DFT results

DFT-r2SCAN predicts that Al8Cu4Sr (I4/mmm) has a bulk modulus B0 of 100 GPa. DFT-r2SCAN gives CuLa3Ru2 (P4/mmm) a bulk modulus B0 of 76 GPa.